DFT results

Crystal; Symmetry; Method; Remark; Result
Hf3PSe3; I4_132; r2SCAN+rVV10; -; "unit-cell volume 1172 Å³; number of formula units Z 8"
Mn2SeTe; P3m1; r2SCAN+rVV10; not the ground state; "unit-cell volume 114.5 Å³; number of formula units Z 1; volume per atom 28.63 Å³"
anatase-type ZrO2; I4_1/amd; r2SCAN meta-GGA; -; unit-cell volume (12 atoms) 172.3 Å³
Ti3MnC4; Pm-3m; r2SCAN meta-GGA; -; "unit-cell volume 78.88 Å³; number of formula units Z 1"
γ-Si3N4; Fd-3m; r2SCAN+D3(BJ)-ATM; -; "unit-cell volume 459.0 Å³; number of formula units Z 8"
ScBe3P3; P6_3/mmc; r2SCAN meta-GGA; -; "unit-cell volume 208.9 Å³; number of formula units Z 2"
Ba4IrS6; R-3c; r2SCAN meta-GGA; -; "unit-cell volume (hexagonal axes) 1794 Å³; number of formula units Z 6"
Ga2Te2S3; C2/m; MACE-MPA-0+D3(BJ) (machine-learned potential); -; "unit-cell volume 370.0 Å³; number of atoms in the cell 14"